Simulation summary

We ran HSE06 with spin–orbit coupling on hole carriers in ZnHfF6 (Fm-3m, cubic) and found that its peak relaxation-time-normalized power factor at 300 K is 45 ×10¹⁰ W/(m K² s), its peak relaxation-time-normalized power factor at 600 K is 80 ×10¹⁰ W/(m K² s) and its peak relaxation-time-normalized power factor at 900 K is 99 ×10¹⁰ W/(m K² s).
When holes in Ba2YGeS5 (Cmc21) is calculated with r²SCAN with spin–orbit coupling (remark: The undoped crystal's own electrons and holes change the coefficient by 10 μV/K or more up to 10²¹ per cm³ at 300 K, up to 10²¹ at 600 K and up to 10²¹ at 900 K, and the second set's often at heavier doping and lower temperature too. Those values, of which some even have their sign reversed, hang on the overlap, and on giving electrons and holes the same relaxation time. r2SCAN can close a real gap. HSE06 gives these bands no gap), the peak relaxation-time-normalized power factor at 300 K is 0.041 ×10¹⁰ W/(m K² s), the peak relaxation-time-normalized power factor at 600 K is 2.2e-06 ×10¹⁰ W/(m K² s) and the peak relaxation-time-normalized power factor at 900 K is 0.00079 ×10¹⁰ W/(m K² s).
We ran r²SCAN with spin–orbit coupling on electron transport in Sc4C3 (I-43d, cubic) (remark: The undoped crystal's own electrons and holes change the coefficient by 10 μV/K or more up to 10¹⁸ per cm³ at 600 K and up to 10¹⁹ at 900 K, and the second set's often at heavier doping and lower temperature too. Those values, of which some even have their sign reversed, hang on the gap, and on giving electrons and holes the same relaxation time. r2SCAN usually makes a gap too narrow. HSE06 gives these bands a gap of 1.01 eV) and found that its peak relaxation-time-normalized power factor at 300 K is 9.2 ×10¹⁰ W/(m K² s), its peak relaxation-time-normalized power factor at 600 K is 34 ×10¹⁰ W/(m K² s) and its peak relaxation-time-normalized power factor at 900 K is 56 ×10¹⁰ W/(m K² s).
We ran HSE06 with spin–orbit coupling on holes in Ag2CdSiTe3Se (Cm) and found that its peak τ-scaled power factor σS²/τ at 300 K under the constraint abs(S) ≥ 100 μV K⁻¹ is 7.7 ×10¹⁰ W/(m K² s).
We ran r²SCAN with spin–orbit coupling on electrons in HfTiSe4 (P2/m) (remark: The undoped crystal's own electrons and holes change the coefficient by 10 μV/K or more up to 10²⁰ per cm³ at 300 K, up to 10²⁰ at 600 K and up to 10²¹ at 900 K, and the second set's often at heavier doping and lower temperature too. Those values, of which some even have their sign reversed, hang on the overlap, and on giving electrons and holes the same relaxation time. r2SCAN can close a real gap. HSE06 gives these bands a gap of 0.27 eV) and found that its peak relaxation-time-normalized power factor at 300 K is 22 ×10¹⁰ W/(m K² s), its peak relaxation-time-normalized power factor at 600 K is 53 ×10¹⁰ W/(m K² s) and its peak relaxation-time-normalized power factor at 900 K is 60 ×10¹⁰ W/(m K² s).
We ran r²SCAN with spin–orbit coupling on electron transport in Cd(CH4N2S)2(SCN)2 (bis(thiourea) cadmium thiocyanate) (P-1, triclinic) and found that its peak relaxation-time-normalized power factor at 300 K is 10 ×10¹⁰ W/(m K² s), its peak relaxation-time-normalized power factor at 600 K is 14 ×10¹⁰ W/(m K² s) and its peak relaxation-time-normalized power factor at 900 K is 14 ×10¹⁰ W/(m K² s).
We ran HSE06 with spin–orbit coupling on hole carriers in CaAs2O6 (P-31m, trigonal) (remark: The holes are so heavy that they may hop rather than move in bands, which the calculation assumes) and found that its peak relaxation-time-normalized power factor at 300 K is 24 ×10¹⁰ W/(m K² s), its peak relaxation-time-normalized power factor at 600 K is 31 ×10¹⁰ W/(m K² s) and its peak relaxation-time-normalized power factor at 900 K is 31 ×10¹⁰ W/(m K² s).
We ran HSE06 with spin–orbit coupling on electron transport in KAg2SbS4 (I-42m, tetragonal) and found that its peak relaxation-time-normalized power factor at 300 K is 2.1 ×10¹⁰ W/(m K² s), its peak relaxation-time-normalized power factor at 600 K is 5.5 ×10¹⁰ W/(m K² s) and its peak relaxation-time-normalized power factor at 900 K is 9.2 ×10¹⁰ W/(m K² s).